| Formula | Space group | Theory | Resistivity × MFP, worst axis [×10⁻¹⁶ Ω m²] |
|---|---|---|---|
| Ti4RhCu | P4/mmm | r2SCAN | 44.1 |